{"formula": "alpha-caustic soda", "xc": "GGA-PBE", "unit-cell volume [Å³]": 135.7, "number of formula units Z": 4, "volume per atom [Å³]": 11.31}
{"formula": "monoclinic W2MoS5Te", "sg": "Cm", "xc": "PET-OMAD-S+D3(BJ) (machine-learned potential)", "unit-cell volume [Å³]": 317.5, "number of formula units Z": 2, "volume per atom [Å³]": 17.64}
{"formula": "tetragonal Zr5VSb2 (zirconium vanadium antimonide)", "sg": "I4/mcm", "xc": "r²SCAN", "unit-cell volume (Z = 4) [Å³]": 696.0, "volume per atom [Å³]": 21.75}
{"formula": "tetragonal ordered Zn0.5Cd0.5Te", "sg": "P4/mmm", "xc": "PET-OMAD-S (machine-learned potential)", "unit-cell volume [Å³]": 100.0, "number of atoms in the cell": 4}
{"formula": "hexagonal neptunium mononitride (NpN)", "sg": "P63/mmc", "xc": "HSE", "remark": "doubtful", "unit-cell volume (4 atoms) [Å³]": 64.70, "volume per atom [Å³]": 16.18}
{"formula": "tetragonal Ta-Al compound TaAl4", "sg": "I4/m", "xc": "r²SCAN", "unit-cell volume [Å³]": 159.9, "number of atoms in the cell": 10}
{"formula": "orthorhombic Cs2CdZnSb2 (cesium cadmium zinc antimonide)", "sg": "Ibam", "xc": "r2SCAN+rVV10", "unit-cell volume [Å³]": 818.4, "number of formula units Z": 4, "volume per atom [Å³]": 34.10}
{"formula": "C40 TaGe2", "sg": "P6422", "xc": "optB88-vdW", "unit-cell volume (Z = 3) [Å³]": 151.6}